First-principles data

Formula  Symmetry  Theory  Transparency bandwidth above the lowest plasmon energy [eV]  Width of the photon-energy interval showing hyperbolic behaviour [eV]  C*  CIE L*  a* (CIE 1976 L*a*b*)  b* value
LiSrPo3  Cmcm, orthorhombic  r²SCAN+rVV10  0.05  2.28  46  83  -9  45
LiBaPo3  Cmcm, orthorhombic  r²SCAN+rVV10  0.00  2.14  46  80  -2  46
Cs4Te2Cl3  P4/mmm  r²SCAN+rVV10  1.48  2.41  32  81  -9  30
LuCI  C2/m  r²SCAN+rVV10  0.74  1.83  21  55  17  12
Lu2H3Br2  R-3m, rhombohedral  r²SCAN+rVV10  0.14  0.90  6  53  -5  -1
MgZr2CF4  R-3m  r²SCAN+rVV10  0.04  2.08  44  77  3  44
CaIrN  P4/mmm  r²SCAN+rVV10  0.00  0.00  4  79  1  3
Sc3NiC4  Immm, orthorhombic  r2SCAN meta-GGA  0.00  0.23  7  71  3  6
KTa2O5  Cmmm, orthorhombic  r²SCAN+rVV10  2.08  0.87  41  54  19  37
Cs4CdC16  P-3m1, trigonal  r2SCAN meta-GGA  0.20  0.12  43  38  43  6
Ca2TaON2  P-3m1, trigonal  r²SCAN+rVV10  0.00  1.08  7  58  -6  -4
Li2PtN  P6/mmm  r²SCAN+rVV10  0.25  2.37  1  74  1  -1